Simulation summary

compound & symmetry & system & method & result & experiment \\
\hline
zinc blende indium phosphide & - & +1.2% uniaxial strain along [111] & mBJ & calculated lowest direct bandgap 1.538 eV & unstrained InP (F-43m): band gap 1.35 eV (300 K) \\
ZnMoO4·H2O & P-1, triclinic & window: 700 1400 & GGA-PBEsol & position of the strongest Raman peak between 700 and 1400 cm⁻¹ 943 cm^-1; dS/dΩ of the strongest Raman line within 700–1400 cm⁻¹ 396.1 10⁻⁹ per cm and steradian; combined scattering efficiency of all Raman peaks from 700 to 1400 cm⁻¹ (longitudinal optical phonons omitted) 656.0 10⁻⁹ per cm and steradian; integrated intensity of the strongest Raman peak between 700 and 1400 cm⁻¹ relative to the whole spectrum 27 %; maximum zone-center phonon frequency without the nonanalytic correction 3452 cm^-1 & - \\
cubic titanium hydride & - & -3% biaxial strain in the (001) plane & GGA-PBEsol & resistivity–mean free path product in the basal plane 14.50 10⁻¹⁶ Ω m²; ρ_0λ along c 17.55 10⁻¹⁶ Ω m²; ΔE vs. the undeformed cell -1.370 meV per atom; average in-plane normal stress (+ tensile, − compressive) -1.180 GPa & - \\
CaBeGe & P4/nmm, tetragonal & - & r²SCAN & hyperbolic bandwidth 0.20 eV; chroma 5; CIELAB lightness 73; a* value -3; color coordinate b* -4; lowest plasma energy E_p over electric-field directions 0.65 eV & - \\
LiRuGa2 & Fm-3m & - & GGA-PBE & ρ_calc 7.38 g/cc; energy above the convex hull of competing phases 1 meV per atom; cohesive energy 3.73 eV/atom; density of states at the Fermi level 0.43 per eV per atom & - \\
Ba2PCl & R-3m & - & GGA-PBE & ρ_calc 3.94 g/cc; cohesive energy 3.89 eV/atom & density 4.01 g/cm³ (anti-α-NaFeO2 type) \\
CsTlSr2Cl6 & I4/mmm, tetragonal & - & HSE & calculated minimum direct band gap 4.68 eV & - \\
Eu3Cu2Zn2P4 & P-3m1, trigonal & - & r²SCAN & E_form -0.95 eV/atom & - \\